Computed values

When Al2GaP3 in No. 160 is calculated with r2SCAN+rVV10, the magnetic moment is 0.0 μB per atom.

When Ba4Hg3In in I4/mmm is calculated with r2SCAN, the average interband dielectric loss factor ε″ over the 800–2500 nm band is 28.

We ran r2SCAN+rVV10 with HSE06 band edges on Fd-3m CoAl2O4(100) on Pm-3m SrTiO3(100) and found that its valence band offset ΔEv (positive if lower in SrTiO3) is 0.39 eV and its conduction band offset ΔEc (positive if lower in SrTiO3) is 2.14 eV.

We ran r2SCAN shifted to the HSE06 gap on In2Ba2O5 in No. 15 and found that its long-wavelength limit of the optical refractive index n∞ is 2.02, its electronic dielectric constant is 4.08, its refractive index n (λ = 589 nm) is 2.11, its double refraction at long wavelengths is 0.058, its double refraction for 589 nm light is 0.080 and its lowest photon energy with direct absorption coefficient α_dir ≥ 1 μm⁻¹ is 2.61 eV.

We ran r2SCAN on Tl3YAc2Te6 in No. 12 and found that its cell volume per atom is 39 Å³ per atom.

When Al3KCs2F12 in No. 166 is calculated with r2SCAN (remark: has imaginary modes), the lowest phonon frequency ω_min (imaginary shown as negative) is -27 cm-1, the upper limit of the phonon spectrum is 788 cm-1 and the maximum longitudinal phonon frequency at the Gamma point is 788 cm-1.

When AuTa2B in No. 63 is calculated with r2SCAN, the E_form is -0.4 eV/atom.

When HfSnF6 in P2/c is calculated with r2SCAN+rVV10, the monolayer E_vac − E_VBM is 7.12 eV, the single-layer electron affinity is 1.69 eV, the single-layer thickness (outermost atoms, center to center) is 4.49 Å, the center-to-center distance between adjacent layers in the bulk is 5.13 Å and the closest atomic contact between neighboring layers is 2.81 Å.

When CoZnF4 in No. 14 is calculated with r2SCAN+U, the band gap pressure coefficient is 12.7 meV/GPa, the calculated V(dE_g/dV) is -1.46 eV, the calculated direct band gap deformation potential ∂Eg,dir/∂ln V is -1.46 eV, the volume scaling exponent of the magnetic moment is 0.03 and the bulk modulus under hydrostatic loading is 115 GPa.

We ran r2SCAN on Co2USi2 in No. 139 and found that its magnitude of the spin contribution to the uranium magnetic moment in the presence of SOC is 1.90 Bohr magnetons, its magnitude of the spin contribution to the cobalt magnetic moment in the presence of SOC is 1.03 Bohr magnetons and its net spin magnetisation including spin-orbit coupling is 0.24 μB per formula unit.

We ran r2SCAN on ZnFe4Sc in No. 216 and found that its optical absorption per unit volume of a small spherical particle in water between 400 and 700 nm is 17 μm²/μm³ and its optical absorption per unit volume of a small spherical particle in water between 700 and 1350 nm is 4.2 μm²/μm³.

We ran r2SCAN on In4Ag2PtBa in No. 166 and found that its worst-axis resistivity scaling figure of merit ρ0 × λ is 66.7 ×10⁻¹⁶ Ω m².